crystal; symmetry; theory; result
AlB2-type scandium diboride; -; r2SCAN; "conventional cell volume (3 atoms) 30.15 Å³; volume per atom 10.05 Å³"
BaPt4Ge12; Im-3; r2SCAN; "unit-cell volume (Z = 2) 662.3 Å³; volume per atom 19.48 Å³"
Ag4SiGeTe6; Cm; r2SCAN; unit cell volume (24 atoms) 743.3 Å³
In2GaAs3; Imm2; PET-OMat-S (machine-learned potential); "unit cell volume 331.3 Å³; number of atoms in the cell 12; volume per atom 27.61 Å³"
PrFeB4; Pbam; PBE; cell volume (24 atoms) 248.6 Å³
CaAg5; F-43m; PBEsol; conventional cell volume (Z = 4) 461.5 Å³
Ti2WOs; Fm-3m; r2SCAN; "volume of the unit cell 241.9 Å³; number of formula units Z 4"
CaMg3C4N8; R-3m; PBEsol; "unit cell volume (hexagonal axes) 557.9 Å³; number of formula units Z 3"
ScAlO3 (scandium aluminate); P63/mmc; r2SCAN; "cell volume V 104.0 Å³; number of atoms in the cell 10"
Sn8Si4TeSe5S10; P1; r2SCAN+rVV10; "conventional cell volume 732.8 Å³; number of atoms in the cell 28"
YScAl2N4; R-3m; PBEsol; "conventional cell volume (hexagonal axes, Z = 3) 252.1 Å³; volume per atom 10.50 Å³"
Lu2Te5O13; P-1; r2SCAN+D4; "cell volume V 592.4 Å³; number of formula units Z 2; volume per atom 14.81 Å³"
GeBi2Ga2Te7; P-3m1; rev-vdW-DF2; "unit-cell volume (12 atoms) 361.3 Å³; volume per atom 30.11 Å³"
NbMnAl; Imma; r2SCAN; conventional cell volume (12 atoms) 183.6 Å³
FeB-type YPt; -; r2SCAN; cell volume (8 atoms) 176.7 Å³
TaNb3AsP3; Cm; PET-OMat-S (machine-learned potential); "conventional cell volume 264.4 Å³; number of formula units Z 2; volume per atom 16.53 Å³"